AgAuCl$_{4}$ (silver tetrachloroaurate) [C2/c, #15], 2D sheet, 1-layer by PET-MAD-S 1.6+D3(BJ) (machine-learned potential) => cleavage energy 0.25 J/m2